CuPd<sub>2</sub>Ta (Pmmn) by r2SCAN → ΔE<sub>hull</sub> 22 meV per atom, atomisation energy per atom 5.33 eV atom⁻¹, N(E<sub>F</sub>) 0.48 per eV per atom, band-structure Sommerfeld coefficient γ<sub>band</sub> 4.52 mJ/(mol K²), mass per unit volume 13.05 g cm⁻³, SOC-corrected formation energy -0.323 eV atom⁻¹
Zn<sub>5</sub>Cu<sub>2</sub>Ni (I4/mmm) by r2SCAN → ΔE<sub>hull</sub> 28 meV per atom, atomisation energy per atom 2.61 eV atom⁻¹, N(E<sub>F</sub>) 0.30 per eV per atom, band-structure Sommerfeld coefficient γ<sub>band</sub> 5.68 mJ/(mol K²), mass per unit volume 8.51 g cm⁻³
CuMgSc (P-62m) by r2SCAN → ΔE<sub>hull</sub> 42 meV per atom, atomisation energy per atom 3.36 eV atom⁻¹, N(E<sub>F</sub>) 0.82 per eV per atom, band-structure Sommerfeld coefficient γ<sub>band</sub> 5.82 mJ/(mol K²), mass per unit volume 3.95 g cm⁻³
Ba3Sr2Ca2 (C2/m) by r2SCAN → ΔE<sub>hull</sub> 35 meV per atom, atomisation energy per atom 1.96 eV atom⁻¹, N(E<sub>F</sub>) 0.63 per eV per atom, band-structure Sommerfeld coefficient γ<sub>band</sub> 10.43 mJ/(mol K²), mass per unit volume 2.81 g cm⁻³
CaY2Ir2 (P4/mbm) by r2SCAN → ΔE<sub>hull</sub> 80 meV per atom, atomisation energy per atom 5.55 eV atom⁻¹, N(E<sub>F</sub>) 0.50 per eV per atom, band-structure Sommerfeld coefficient γ<sub>band</sub> 5.85 mJ/(mol K²), mass per unit volume 8.79 g cm⁻³, SOC-corrected formation energy -0.608 eV atom⁻¹
Sc<sub>6</sub>Sb<sub>2</sub>As<sub>3</sub>Te (C2/m) by r2SCAN → ΔE<sub>hull</sub> 21 meV per atom, atomisation energy per atom 4.75 eV atom⁻¹, N(E<sub>F</sub>) 0.23 per eV per atom, band-structure Sommerfeld coefficient γ<sub>band</sub> 6.6 mJ/(mol K²), mass per unit volume 5.24 g cm⁻³, SOC-corrected formation energy -1.405 eV atom⁻¹
La<sub>6</sub>P<sub>2</sub>NSe<sub>3</sub> (C2/m) by r2SCAN+rVV10 → ΔE<sub>hull</sub> 46 meV per atom, atomisation energy per atom 5.80 eV atom⁻¹, N(E<sub>F</sub>) 0.40 per eV per atom, band-structure Sommerfeld coefficient γ<sub>band</sub> 11.4 mJ/(mol K²), mass per unit volume 6.06 g cm⁻³
CuSrBaGe<sub>2</sub>Si (Fmmm) by r2SCAN → ΔE<sub>hull</sub> 31 meV per atom, atomisation energy per atom 3.92 eV atom⁻¹, N(E<sub>F</sub>) 0.15 per eV per atom, band-structure Sommerfeld coefficient γ<sub>band</sub> 2.10 mJ/(mol K²), mass per unit volume 5.14 g cm⁻³
In<sub>2</sub>La<sub>5</sub>Ge<sub>2</sub> (Cmce) by r2SCAN → ΔE<sub>hull</sub> 90 meV per atom, atomisation energy per atom 4.29 eV atom⁻¹, N(E<sub>F</sub>) 0.87 per eV per atom, band-structure Sommerfeld coefficient γ<sub>band</sub> 18.45 mJ/(mol K²), mass per unit volume 6.35 g cm⁻³
Ni<sub>6</sub>AsTe<sub>2</sub> (I4mm) by r2SCAN → ΔE<sub>hull</sub> 53 meV per atom, atomisation energy per atom 4.05 eV atom⁻¹, N(E<sub>F</sub>) 0.60 per eV per atom, band-structure Sommerfeld coefficient γ<sub>band</sub> 12.78 mJ/(mol K²), mass per unit volume 8.67 g cm⁻³, SOC-corrected formation energy -0.117 eV atom⁻¹
Mn<sub>2</sub>Tl<sub>3</sub>Br<sub>8</sub> (C2/m) by r2SCAN+U+rVV10 → ΔE<sub>hull</sub> 128 meV per atom, N(E<sub>F</sub>) 0.35 per eV per atom, band-structure Sommerfeld coefficient γ<sub>band</sub> 10.7 mJ/(mol K²), mass per unit volume 5.16 g cm⁻³, SOC-corrected formation energy -0.888 eV atom⁻¹
Sn<sub>2</sub>Ga<sub>3</sub>FeY<sub>3</sub> (P-62m) by r2SCAN → ΔE<sub>hull</sub> 127 meV per atom, atomisation energy per atom 4.12 eV atom⁻¹, N(E<sub>F</sub>) 0.29 per eV per atom, band-structure Sommerfeld coefficient γ<sub>band</sub> 6.03 mJ/(mol K²), mass per unit volume 6.53 g cm⁻³, SOC-corrected formation energy -0.561 eV atom⁻¹
Ta<sub>3</sub>CAs (Cmcm) by r2SCAN → ΔE<sub>hull</sub> 111 meV per atom, atomisation energy per atom 7.43 eV atom⁻¹, N(E<sub>F</sub>) 0.39 per eV per atom, band-structure Sommerfeld coefficient γ<sub>band</sub> 4.55 mJ/(mol K²), mass per unit volume 14.26 g cm⁻³, SOC-corrected formation energy -0.564 eV atom⁻¹
Cu<sub>6</sub>Sr<sub>2</sub>P<sub>3</sub> (P-62m) by r2SCAN → ΔE<sub>hull</sub> 52 meV per atom, atomisation energy per atom 3.89 eV atom⁻¹, N(E<sub>F</sub>) 0.19 per eV per atom, band-structure Sommerfeld coefficient γ<sub>band</sub> 5.1 mJ/(mol K²), mass per unit volume 5.55 g cm⁻³
NpLuPO (Pmc2<sub>1</sub>) by r2SCAN → ΔE<sub>hull</sub> 318 meV per atom, atomisation energy per atom 5.81 eV atom⁻¹, N(E<sub>F</sub>) 0.26 per eV per atom, band-structure Sommerfeld coefficient γ<sub>band</sub> 2.40 mJ/(mol K²), mass per unit volume 8.42 g cm⁻³, SOC-corrected formation energy -2.041 eV atom⁻¹
PdBaSi<sub>2</sub> (Cmcm) by r2SCAN → ΔE<sub>hull</sub> 106 meV per atom, atomisation energy per atom 4.41 eV atom⁻¹, N(E<sub>F</sub>) 0.55 per eV per atom, band-structure Sommerfeld coefficient γ<sub>band</sub> 5.20 mJ/(mol K²), mass per unit volume 5.63 g cm⁻³